{"compound": "tetragonal AgFe4Zr5", "space_group": "No. 123", "method": "r²SCAN", "largest spin moment within a sphere [μB]": 1.71}
{"compound": "tetragonal FeNbO6Ti", "space_group": "No. 102", "method": "r2SCAN+U", "largest spin moment within a sphere [μB]": 4.01, "best other order less best altermagnet [meV per magnetic atom]": -9.3}
{"compound": "monoclinic Ba2O13Ti6", "space_group": "No. 12", "method": "r2SCAN+U", "largest spin moment within a sphere [μB]": 0.48}
{"compound": "monoclinic AlS6Sr2U", "space_group": "No. 14", "method": "r²SCAN", "largest spin moment within a sphere [μB]": 1.18, "mean spin splitting in the top 1 eV of filled states [eV]": 0.014, "mean spin splitting in the bottom 1 eV of empty states [eV]": 0.010, "best other order less best altermagnet [meV per magnetic atom]": 0.1}